Simulation summary

crystal & space group & system & experiment & method & bulk elastic modulus [GPa] \\
\hline
zinc-blende CdS & - & ε$_{biax}$ = +2% in the (111) plane & unstrained CdS (wurtzite, P63mc): bulk modulus 62.7 GPa & GGA-PBEsol & 55 \\
HfSiC2 & P-4m2 & - & - & PW91 & 167 \\
CdZnSe$_{2}$ & P3m1 & - & - & GGA-PBEsol & 56 \\
MoAs & I4$_{1}$md & - & - & GGA-PBEsol & 205 \\
Ti$_{2}$CuAl & P3m1 & - & - & EAM (force field) & 88 \\
CaMg2N2 & P-3m1 & -1.6% biaxial strain in the (0001) plane & - & GGA-PBEsol & 117 \\
VTc$_{2}$Ge & Fm$\bar{3}$m & - & - & r²SCAN & 265 \\
L12 LaTl3 & Pm-3m & - & - & GGA-PBEsol & 55 \\